We ran r2SCAN meta-GGA on the 99Ru Mössbauer spectrum of MgNiRuIn (F-43m) and found that its chemical isomer shift of Ru relative to ruthenium metal is -0.64 mm/s and its electric quadrupole interaction parameter eQV_zz for ruthenium is 0.00 mm/s.
When ordered Ba0.5Ca0.5InSn (P-3m1, no. 164) is calculated with r2SCAN meta-GGA, the density of states at the Fermi level with spin-orbit coupling is 0.36 per eV per atom.
When Ag2PdCr2S6 (C2/m, no. 12) is calculated with r2SCAN meta-GGA, the vibrational Helmholtz free energy at 50 K is 41 meV atom⁻¹, the vibrational Helmholtz free energy at 100 K is 37 meV atom⁻¹, the vibrational Helmholtz free energy at 200 K is 20 meV atom⁻¹, the vibrational Helmholtz free energy at 298 K is -6 meV atom⁻¹, the vibrational Helmholtz free energy at 600 K is -127 meV atom⁻¹ and the vibrational Helmholtz free energy at 1000 K is -347 meV atom⁻¹.
When UCoGa5 (P4/mmm) (+1.5% biaxial strain in the (001) plane, other dimensions held) is calculated with r2SCAN meta-GGA, the calculated energy band gap is 0.00 eV. In experiments on unstrained UCoGa5 (P4/mmm), the band gap is 0 eV (a metal, no gap).
We ran DFT (PBEsol) on the (110) surface of SnPtO4 (I41md) (6.9 Å film) and found that its calculated minimum vertical band gap is 0.149 eV.
We ran r²SCAN+U on Pb2VO(SeO3)3 (P21/c, no. 14) and found that its distance to the convex hull is 0.0 meV atom⁻¹, its crystallographic density Dx is 6.01 g cm⁻³ and its formation energy E_f calculated with spin–orbit coupling (SOC) is -1.355 eV per atom.
When Na2OsBr6 (P21/c) is calculated with HSE06 hybrid DFT, the calculated energy band gap is 1.52 eV.
When a (211)-oriented surface of Os4AlSi3 (Im-3m, no. 229) is calculated with DFT (PBEsol), the work function φ is 4.99 eV.
We ran PBEsol+DMFT at 300 K with a fixed double counting on Cr4InGeC2 (P63/mmc, no. 194) (double counting: fixed, bands: pbesol, kelvin: 300) and found that its magnetic-ion PDOS normalized to the total DOS at the poorer DMFT gap edge (0 when the gap is absent or determined by a wide band) is 0.00 %.
We ran r²SCAN+rVV10 on CuAlBr2Cl2 (C2, no. 5) and found that its conduction-band effective mass at 16° from the normal to the (001) plane is 0.37 m_e, its electron effective mass along the b axis is 0.38 m_e and its electron effective mass along a direction 16° from [100] is 0.41 m_e.
When holes in HoPtBi (F-43m) is calculated with HSE06 hybrid DFT, the thermoelectric power (TEP) at 900 K with doping of 1e+18 per cubic centimetre is 47 μV K⁻¹, the thermoelectric power (TEP) at 900 K with doping of 1e+19 per cubic centimetre is 75 μV K⁻¹, the thermoelectric power (TEP) at 900 K with doping of 1e+20 per cubic centimetre is 156 μV K⁻¹ and the thermoelectric power (TEP) at 900 K with doping of 1e+21 per cubic centimetre is 62 μV K⁻¹.
When TbRuGe (Pnma, no. 62) is calculated with r2SCAN meta-GGA (remark: 4f levels left out), the calculated energy band gap is 0.00 eV.